DFT results

| formula | symmetry | case | theory | RPA energy of CO bound to a single surface atom minus that at its lowest-energy other site [eV] |
|---|---|---|---|---|
| (311)-oriented Ga2MoTiGe2 surface | F222 | sites: 2 | the study of adsorption in the RPA (on RPBE's orbitals and structures) | 0.17 |